Calculated properties

Zr2Rh4Ir2B (I4/mmm) by r²SCAN -> E_above_hull 0.0 meV atom⁻¹, cohesive energy (E$_{coh}$) 6.85 eV per atom, electronic density of states at the Fermi level N(E$_F$) 0.55 per eV per atom, γ$_{bare}$ 11.79 mJ/(mol K²), mass density 12.67 g/cm^3, formation energy E$_f$ calculated with spin–orbit coupling (SOC) -0.884 eV per atom